First-principles data

B3GdO9Sr3 [R-3, no. 148] by HSE => volume of the conventional unit cell (hexagonal axes, Z = 6) 1291 Å³
In2Te [P-3m1, no. 164] by r²SCAN => volume of the conventional unit cell 93.46 Å³, number of formula units Z 1